C14 MgIr2 by r²SCAN (remark: metallic, and in good metals electrons carry most of the heat) → electronic heat conductivity λ_e at 300 K by the Wiedemann–Franz–Lorenz law 20 W m⁻¹ K⁻¹, B/G 3.39, speed of longitudinal sound waves 4.65 km/s, transverse sound velocity 2.14 km/s, average sound velocity 2.41 km/s, Debye temperature (Θ_D) 284 K, κ_L,min 0.78 W m⁻¹ K⁻¹
LaMgZn2Ge2 [P-3m1] by r²SCAN (remark: metallic, and in good metals electrons carry most of the heat) → electronic heat conductivity λ_e at 300 K by the Wiedemann–Franz–Lorenz law 29 W m⁻¹ K⁻¹, B/G 2.54, speed of longitudinal sound waves 4.27 km/s, transverse sound velocity 2.17 km/s, average sound velocity 2.43 km/s, Debye temperature (Θ_D) 267 K, κ_L,min 0.65 W m⁻¹ K⁻¹